We ran r²SCAN on BiScS2 (C2/c, #15) (-0.8% [010] uniaxial strain) and found that its min. optical phonon freq. at Γ (imag. as negative) is 10.68 cm⁻¹.

When Ba3As2S8 (P-3m1, #164) is calculated with r2SCAN+rVV10, the hull distance is 16 meV/atom, the atomization energy per atom is 4.19 eV/atom and the density is 3.95 g/cc.

When InMg2BiO6 (R3, #146) is calculated with r²SCAN, the dominant Raman mode frequency is 624 cm⁻¹, the percentage share of the strongest Raman line in the spectrum's area is 51, the scattering efficiency of the strongest Raman-active phonon is 1100 ×10⁻⁹ per cm per sr, the sum of the scattering efficiencies of all Raman lines is 2100 ×10⁻⁹ per cm per sr and the ⟨ε∞⟩ is 4.54.

We ran HSE06 on AgCa2GaSe4 (I-42m) and found that its theoretical band gap Eg is 2.3 eV.

We ran rev-vdW-DF2 on bismuth selenobromide (P63mc, #186) (remark: doubtful: two programs disagree under rev-vdW-DF2) and found that its lattice thermal conductivity at 300 K, averaged over x, y and z is 2.394 W/m·K, its lattice thermal conductivity κ⊥ (normal to c) at 300 K is 3.247 W/m·K, its κph ∥ c at 300 K is 0.688 W/m·K and its mean phonon thermal conductivity κph at 300 K, excluding phonon-isotope scattering is 2.410 W/m·K.

When a (0 1 0)-oriented surface of BaSbO2Cl (Cmcm, #63) (top layer half a layer of Cl, then Ba, from the bulk band edges) is calculated with HSE06, the E_vac − E_CBM is 2.4 eV.

When BaSrB2S5 (P1) is calculated with rSCAN (remark: doubtful: it includes the strain energy of another functional's geometry), the mixing enthalpy with respect to P1 Sr2B2S5 and P1 Ba2B2S5 is 17.46 meV/atom.

We ran SCAN on Fe4ReV (F-43m, #216) (remark: doubtful: it includes the strain energy of another functional's geometry) and found that its formation enthalpy is 0.1 eV/atom.

We ran HSE06 on a statistically disordered mixed crystal of ZnSi(As0.8905P0.1095)2 (I-42d, #122) and found that its theoretical Eg (with SOC) is 1.71 eV and its theoretical band gap bowing parameter is 0.30 eV.

When a pair made of B incorporated on the Si sublattice and P incorporated on the Si sublattice in 4H-silicon carbide (P63mc, #186) is calculated with HSE06, the association energy (positive = bound) for p-type limit, EF = Ev is 0.21 eV, the association energy (positive = bound) for EF = Ev + Eg/2 is 0.50 eV, the association energy (positive = bound) for n-type limit, EF = Ec is 0.50 eV and the association energy (positive = bound) for neutral defects is 3.35 eV.

When K2Fe2VO9P (C2/m, #12) is calculated with r2SCAN+U, the density is 3.10 g/cc.

When AlAu6Mg2 (P42/mnm, #136) is calculated with r²SCAN, the L* value is 91, the CIE a* is 0.00, the b* value is 5 and the chroma in the CIE L*a*b* colour space is 5.

When AlGaNiAg (P4mm, #99) is calculated with HSE06, the min. optical phonon freq. at Γ (imag. as negative) is 67.27 cm⁻¹.

We ran r²SCAN on AlPd2Mg2 (Immm, #71) and found that its plasma frequency is 6.68 eV, its root-mean-square Fermi velocity is 9.19 ×10⁵ m/s, its product of resistivity and mean free path is 10.9 ×10⁻¹⁶ Ω m², its min. plasma freq. is 4.81 eV, its maximum Drude plasma frequency is 8.31 eV and its ρ × λ (best axis) is 7.36 ×10⁻¹⁶ Ω m².

When the (01-1) surface of KGdMo2O8 (P-1) (ending in O over 2 O, from the bulk band edges) is calculated with r²SCAN, the E_vac − E_CBM is 3.9 eV.

We ran SevenNet-l3i5 (machine-learned potential) on a neutral Al vacancy (site 1 of 5) in Al5P4As (Cm) (50-atom cell, from the pure elements) and found that its formation energy E_f is 2.8 eV.

We ran PET-OMat-S (machine-learned potential) on a (0 1 0)-oriented surface of NiCo (Pnma, #62) (7.9-Å-thick slab) and found that its E_surf is 2.1 J m-2.

When Ni3ZnO7 (R-3, #148) is calculated with r2SCAN+U, the mass-specific isochoric heat capacity at 298 K is 0.524 J g⁻¹ K⁻¹.

When a (10-11)-oriented surface of titanium(II) sulfide (P-6m2, #187) (top layer Ti, then S) is calculated with r²SCAN, the workfunction is 2.9 eV.

We ran r2SCAN+U+rVV10 on MnSn5Cl12 (C2/m) and found that its main component Vzz of the EFG tensor at Mn is 1.41 ×10²¹ V/m², its asymmetry parameter of the electric field gradient at Mn is 0.10, its magnitude of e²qQ/h at the Mn site is 11.3 MHz and its highest NQR transition frequency for Mn is 3.37 MHz.

When the La0.5Bi0.5Sc0.25Lu0.75O3/SrZr0.75Sn0.25O3 interface grown on SrZr0.75Sn0.25O3(001) is calculated with a dielectric-dependent hybrid with spin–orbit coupling (remark: this method failed a lab check: barrier for electrons), the conduction band offset ΔEc (positive if lower in La0.5Bi0.5Sc0.25Lu0.75O3) is 1.110 eV.

When AlCoTi (P63/mmc, #194) is calculated with r²SCAN, the L* value is 79, the CIE a* is 0.00, the b* value is -1 and the chroma in the CIE L*a*b* colour space is 1.

When MoMnFe2 (F-43m) is calculated with r²SCAN, the optical dielectric constant (real part, 633 nm) is 0.98 and the ε″(633 nm) is 33.

We ran rSCAN on TlSrCsI6 (P312, #149) and found that its cell volume per atom is 55 Å³ per atom.

When Li2Rb3F5 (I4/mmm, #139) is calculated with r2SCAN shifted to the HSE06 gap, the static index of refraction (electronic only) is 1.44, the ε∞ is 2.06, the real part of the complex refractive index at 589 nm is 1.44, the long-wavelength birefringence is 0.002, the Δn(589 nm) is 0.002 and the reciprocal dispersive power is 100.

When GaN3O6 (R-3c, #167) is calculated with r²SCAN, the magnetization M is 0.0 μ_B/atom.

When AgCu2Ir (P4/mmm, #123) is calculated with r²SCAN, the cell volume per atom is 14 Å³ per atom.

We ran r²SCAN on Ce2Cs2O5 (C2/m, #12) and found that its O 2p electron count per atom (filled states) is 4.7 and its occupied O 2p band center relative to the valence band maximum is -1.39 eV.

We ran r2SCAN+U on VYNa2F8 (Cmmm, #65) and found that its μ_V is 1.51 μ_B.

We ran PBEsol on Pd5Mo (P-62m, #189) and found that its C33 is 398.6 GPa, its C44 is 40.42 GPa, its orientationally averaged unscreened plasma frequency is 3.107 eV, its ħω_p,ab is 3.119 eV, its Drude ħω_p (c-axis component) is 3.084 eV and its orientationally averaged ρλ figure of merit is 12.63 10⁻¹⁶ Ω m².

We ran r2SCAN+rVV10 on Rb3TlBr4 (I4/mmm) and found that its cell volume per atom is 39 Å³ per atom.

When V2IBr5 (P1, #1) is calculated with r2SCAN+U+rVV10, the largest sphere-integrated spin magnetic moment is 1.82 μ_B.